Compound  Symmetry  Theory  Result
Ge3Si2C  P3m1  PBEsol  volume of the unit cell (Z = 2) 218.0 Å³; volume per atom 18.16 Å³
CaLa2Sb2  P4/mbm  r²SCAN+rVV10  cell volume 321.9 Å³; number of formula units Z 2; volume per atom 32.19 Å³